DFT results

PET-MAD-S 1.6 (machine-learned potential) run on In2Al3P3S3 in Pmm2 finished: unit cell volume (Z = 1) = 256.0 Å³
DFT (PBE) run on HfZrO4 in R-3m finished: unit cell volume (hexagonal axes) = 198.4 Å³, number of atoms in the cell = 18
r2SCAN+rVV10 run on Hf2SnO6 in P21/c finished: unit cell volume (72 atoms) = 838.8 Å³
DFT (PBE) run on InTaO3 in P4mm finished: unit cell volume (Z = 1) = 83.60 Å³
r2SCAN meta-GGA run on Sc4AlSiNO8 in P2_1/c finished: unit cell volume = 689.1 Å³, number of atoms in the cell = 60
r2SCAN meta-GGA run on Mg2AlSi in P2_1/m finished: unit cell volume (8 atoms) = 151.9 Å³
MACE-MPA-0 (machine-learned potential) run on Tb2Ni2Sn in P4/mbm finished: unit cell volume = 202.1 Å³, number of atoms in the cell = 10
DFT (PBEsol) run on distrontium copper trioxide (Sr2CuO3) in Immm finished: unit cell volume (12 atoms) = 170.3 Å³
r2SCAN+rVV10 run on NbMo5 in Cmmm finished: unit cell volume (Z = 2) = 190.4 Å³
HSE06 hybrid DFT run on CsNaS in P4/nmm finished: unit cell volume = 182.8 Å³, number of atoms in the cell = 6
r2SCAN+U run on AgCoF3 in C2/c finished: unit cell volume (Z = 4) = 250.6 Å³
r2SCAN meta-GGA run on ThCoSiC in P4/nmm finished: unit cell volume = 121.6 Å³, number of atoms in the cell = 8
DFT (PBE) run on ordered In0.5Ga0.5As0.5Sb0.5 in R3m finished: unit cell volume (hexagonal axes, 12 atoms) = 360.8 Å³, volume per atom = 30.07 Å³
DFT (PBEsol) run on AuZn2 in Fm-3m finished: unit cell volume = 214.4 Å³, number of atoms in the cell = 12
DFT (PBEsol) run on YLaGe2O7 in C2 finished: unit cell volume = 322.6 Å³, number of atoms in the cell = 22
HSE06+D3(BJ) run on InTe2 in Pa-3 finished: unit cell volume (12 atoms) = 387.0 Å³
r2SCAN meta-GGA run on NiRh4Pt7 in P-3m1 finished: unit cell volume (Z = 1) = 174.4 Å³, volume per atom = 14.53 Å³
DFT (PBEsol) run on mercury(II) sulfate (HgSO4) in Pmn2_1 finished: unit cell volume = 154.1 Å³, number of atoms in the cell = 12
CHGNet 0.3.0 (machine-learned potential) run on cubic BaF2 in Fm-3m finished: unit cell volume = 246.7 Å³, number of formula units Z = 4, volume per atom = 20.55 Å³
r2SCAN+rVV10 run on Zr2Sn2S7Se in P3m1 finished: unit cell volume = 280.8 Å³, number of formula units Z = 1
MACE-MPA-0 (machine-learned potential) run on carborundum (SiC) in R-3m finished: unit cell volume (hexagonal axes) = 132.1 Å³, number of formula units Z = 6
r2SCAN+rVV10 run on Sn3Se4 in R-3m finished: unit cell volume (hexagonal axes) = 555.4 Å³, number of atoms in the cell = 21
DFT (PBE) run on Fe4Nb4Si7 in I4/mmm finished: unit cell volume = 796.2 Å³, number of atoms in the cell = 60
r2SCAN+rVV10 run on Zn3Sb2P4 in I2_12_12_1 finished: unit cell volume (36 atoms) = 757.4 Å³
r2SCAN meta-GGA run on SrPtBr6 in R-3 finished: unit cell volume (hexagonal axes, 24 atoms) = 744.4 Å³
BEEF-vdW run on Zr3SiC in Pm-3m finished: unit cell volume (5 atoms) = 89.38 Å³, volume per atom = 17.88 Å³
DFT (PBEsol) run on Cu2CdSnO4 in C2/m finished: unit cell volume (Z = 2) = 221.4 Å³, volume per atom = 13.84 Å³
PET-MAD-S 1.6 (machine-learned potential) run on Al5InP2As3Sb in Cm finished: unit cell volume = 574.4 Å³, number of formula units Z = 2
SCAN run on tetragonal bismuthyl bromide in P4/nmm finished: unit cell volume = 130.0 Å³, number of formula units Z = 2, volume per atom = 21.66 Å³
DFT (PBEsol) run on MoSnS2Te2 in Imm2 finished: unit cell volume (24 atoms) = 656.2 Å³
MEAM (force field) run on NiCu3 in R-3m finished: unit cell volume (hexagonal axes) = 138.8 Å³, number of formula units Z = 3
rVV10 run on NaSb in P2_1/c finished: unit cell volume = 483.8 Å³, number of atoms in the cell = 16